Ti2InN MAX phase | r²SCAN | cell volume per atom: 14 A^3/atom
MgZrNiRh (F-43m) | r²SCAN | cell volume per atom: 16 A^3/atom